Simulation summary

Crystal & Symmetry & System & Theory & Result \\
\hline
LiDyO$_2$ & Pnma, No. 62 & temp. 300 K & DFT-r2SCAN & median free path (heat carriers) 42 nm; median speed (heat carriers) 2.9 km/s; median lifetime (heat carriers) 14 ps \\
Ca$_2$Ag$_2$Si & Immm, No. 71 & - & DFT-r2SCAN & absorption of a small sphere in water (400 to 700 nm) 22 μm²/μm³; absorption of a small sphere in water (700 to 1350 nm) 4.1 μm²/μm³ \\
CsTlSiTe$_2$S & C2/m, No. 12 & - & r2SCAN+rVV10 & distance to the next valence band 0.00 eV \\
Pt$_5$Ni$_4$(001) surface & C2/m, No. 12 & 7.6 Å slab & PET-OMat-S (machine-learned potential) & surface energy 1.9 J/m2 \\
Cs3Na3Bi2 & P3m1 & - & r2SCAN+rVV10 & electron density of states mass 0.12 m_e; effective density of conduction states at 300 K 1e+18 per cm³; distance to the next conduction band 1.63 eV; hole mass 5.2 m_e; hole density of states mass 10 m_e; effective density of valence states at 300 K 8.1e+20 per cm³ \\
ZrIrCu$_2$ & I4/mmm, No. 139 & - & DFT-r2SCAN & field gradient Vzz (Zr) 4.86 ×10²¹ V/m²; field gradient's asymmetry (Zr) 0.00; quadrupole coupling size (Zr) 20.7 MHz; highest NQR line (Zr) 6.20 MHz; field gradient Vzz (Cu) -1.96 ×10²¹ V/m²; field gradient's asymmetry (Cu) 0.00 \\
HfSiO$_4$ & I4$_1$/a, No. 88 & at the lattice parameters of TiSiO$_4$ & HSE06+BSE & binding energy of the lowest direct exciton 0.986 eV; energy of the lowest bright exciton 6.154 eV; refractive index at 589 nm with excitons 1.965 \\
FePd$_4$PtP & P4/mmm, No. 123 & - & DFT-r2SCAN & plasma frequency 3.11 eV; rms Fermi velocity 4.60 ×10⁵ m/s; resistivity times mean free path 25.7 ×10⁻¹⁶ Ω m²; lowest plasma frequency 2.61 eV; highest plasma frequency 3.33 eV; resistivity times mean free path along best axis 21.0 ×10⁻¹⁶ Ω m² \\